Calculated properties

## cubic perovskite PbVO3
DFT-PBEsol results
unit cell volume: 56.99 Å³
number of formula units Z: 1

## CH4 (space group I-43m)
PET-MAD-S 1.6+D3(BJ) (machine-learned potential) results
unit cell volume (10 atoms): 92.50 Å³